Computed values

AgKTe2 (No. 139) was studied in r²SCAN+rVV10, where its cell volume equals 491.7 Å³, its number of formula units Z equals 4 and its volume per atom equals 30.73 Å³. Sn2VS3Se3 (No. 8) was studied in PBE+D3(BJ), where its volume of the conventional unit cell equals 397.1 Å³ and its number of atoms in the cell equals 18.